DFT-r2SCAN gives Pd21Mg2P6 (Fm-3m) an interband ε2 (0.5 eV) of 98, an interband ε2 (0.75 eV) of 39, an interband ε2 (1 eV) of 34, an interband ε2 (1.25 eV) of 45, an interband ε2 (1.5 eV) of 29 and an interband ε2 (2 eV) of 18. DFT-r2SCAN gives Mg2Pt (I4/mcm) a thermal expansion at 300 K (a) of 13.5 ppm/K, a thermal expansion at 300 K (b) of 13.5 ppm/K and a thermal expansion at 300 K (c) of 9.2 ppm/K.